Simulation summary

- trigonal W7Ti30N39 in P-31m: r²SCAN total magnetic moment 0.00 μB per formula unit
- orthorhombic Mn3B2 in Cmmm: r²SCAN total spin moment 0.00 μB/formula unit
- tetragonal Nb6FeO4 in P4/mmm: GGA-PBEsol magnetic moment 0.00 μB/formula unit
- Pu2O3 in P-3m1: r²SCAN (remark: other calculations of this phase find no net moment) net moment 10.0 μB/formula unit